Computed values

TaPtTe5 [Cmcm] was studied in r2SCAN+rVV10, where its 450 nm reflectance equals 40 %, its 550 nm reflectance equals 43 %, its 633 nm reflectance equals 44 % and its 650 nm reflectance equals 44 %.
PuPdPt2 [P4/mmm] was studied in DFT (r2SCAN), where its bandgap calculated with spin–orbit coupling (SOC) equals 0.00 eV.